compound  space group  method  remark  result
B2 CuSc  Pm-3m  r2SCAN+rVV10  -  total magnetic moment 0.00 μB/formula unit
yttrium fluorocarbonate  P-62c  PBE0  -  net magnetic moment 0.00 μB per formula unit
AuCo2Mn  Pmm2  DFT-PBE  another spin order may be lower  total magnetization 6.95 μB per formula unit
In3Mg  Pm-3m  DFT-r2SCAN  -  net moment per formula unit 0.00 μB
In5Pt3  P4/nmm  DFT-r2SCAN  -  magnetic moment 0.00 μB per formula unit
L12 TiCo3  Pm-3m  DFT-r2SCAN  doubtful  magnetic moment 2.80 μB/formula unit
Fe2BaSe3  Pnma  BEEF-vdW  in its own antiferromagnetic order  total magnetic moment 0.00 μB/formula unit
Pd2Li4HF  P3m1  DFT-r2SCAN  -  magnetic moment 0.00 μB/formula unit
NbV4Ga3  Cmmm  DFT-r2SCAN  -  total spin moment 0.00 μB/formula unit
Be23Fe4B4  R-3m  DFT-r2SCAN  the magnetic order is undecided  net magnetisation per formula unit 2.18 Bohr magnetons
Pd4CoB  I4/m  DFT-r2SCAN  the magnetic order is undecided  magnetic moment per formula unit 1.90 μB
NiTcI6  P-31m  r2SCAN+U+rVV10  -  net moment per formula unit 0.00 μB
AuCd4Ag7Si4S16  I-4  DFT-r2SCAN  -  magnetic moment per formula unit 0.00 μB
NbNiTe2  Pmna  r2SCAN+rVV10  -  magnetic moment per formula unit 0.00 μB
Co2In9  P21/c  DFT-r2SCAN  -  net magnetisation per formula unit 0.00 Bohr magnetons
VMn  P-6m2  DFT-PBE  another spin order may be lower  total magnetization 1.41 μB per formula unit
TlHgSi5As3  P3m1  r2SCAN+rVV10  -  net magnetic moment 0.00 μB per formula unit
gallium tantalate  Pnc2  DFT-r2SCAN  -  total magnetization 0.00 μB per formula unit
Mo2Tl2O7  C2/c  r2SCAN+rVV10  -  total magnetic moment per formula unit 0.00 μB
Pt5Ta4Ge5  Cc  DFT-r2SCAN  -  total magnetic moment per formula unit 0.00 μB
tetragonal double perovskite GaSr2SbO6  -  r2SCAN+rVV10  -  total spin moment per formula unit 0.00 μB
TlTi2C  P63/mmc  r2SCAN+rVV10  -  total spin moment 0.00 μB/formula unit
VMoS2Te2  P3m1  r2SCAN+D3(BJ)  another spin order may be lower  net moment 0.91 μB/formula unit
U3KO9  Cmmm  r2SCAN+U  -  magnetic moment 0.00 μB/formula unit